Computed values

| formula | symmetry | method | superconducting temperature by anisotropic Eliashberg theory in r2SCAN [K] |
|---|---|---|---|
| YScS<sub>2</sub> | P6<sub>3</sub>/mmc | anisotropic Eliashberg theory in r2SCAN | 1.5 |
| LuAu<sub>2</sub> | I4/mmm | anisotropic Eliashberg theory in r2SCAN | 0.0 |
| RuRh<sub>2</sub>H<sub>8</sub> | P4/mmm | anisotropic Eliashberg theory in r2SCAN | 0.0 |
| Tl<sub>3</sub>Sb | R-3c | anisotropic Eliashberg theory in r2SCAN | 3.9 |
| LiIr2Si | Fm-3m | anisotropic Eliashberg theory in r2SCAN | 0.0 |